{"formula": "CrGaS₃", "sg": "#62", "xc": "r2SCAN meta-GGA", "magnetic transition temperature (MFA) [K]": 200, "Θ_CW [K]": 154, "width of the magnon spectrum [meV]": 57, "min. magnon speed [km s⁻¹]": 2.8}
{"formula": "IrOs₂P₆ (102)", "sg": "#58", "xc": "r2SCAN meta-GGA", "workfunction [eV]": 5.1}
{"formula": "CaMg₂Sr₃", "sg": "#123", "xc": "PET-OMAD-S (machine-learned potential)", "lowest ω_opt(Γ) (< 0 if imaginary) [cm⁻¹]": 54.31}
{"formula": "Hf6CrBi2", "sg": "P-62m", "xc": "r2SCAN meta-GGA", "modulus of the bismuth nuclear quadrupole coupling e²Qq/h [MHz]": 8.38, "highest-frequency Bi NQR line [MHz]": 1.40}
{"formula": "BaNbO₆SrZr", "sg": "#216", "xc": "r2SCAN meta-GGA", "ΔE_f [eV atom⁻¹]": -3.3}
{"formula": "Cs₂F₆RbW", "sg": "#225", "xc": "r²SCAN+U", "mean atoms-in-molecules (AIM) basin volume for Cs [Å^3]": 37.0, "mean atoms-in-molecules (AIM) basin volume for Rb [Å^3]": 23.4, "mean atoms-in-molecules (AIM) basin volume for W [Å^3]": 13.6, "mean atoms-in-molecules (AIM) basin volume for F [Å^3]": 16.5}
{"formula": "YbNiIn4", "sg": "Cmcm", "xc": "r2SCAN meta-GGA", "orbital-resolved DOS at E_F for Yb 5d (eV⁻¹ per Yb atom)": 0.34, "orbital-resolved DOS at E_F for Yb 4f (eV⁻¹ per Yb atom)": 0.81, "orbital-resolved DOS at E_F for Ni 3d (eV⁻¹ per Ni atom)": 0.36, "orbital-resolved DOS at E_F for In 5s (eV⁻¹ per In atom)": 0.056, "orbital-resolved DOS at E_F for In 5p (eV⁻¹ per In atom)": 0.23}
{"formula": "Al₆B₄Cu₂O₁₇", "sg": "#8", "xc": "r2SCAN meta-GGA", "total magnetic moment per atom [μB/atom]": 0.0}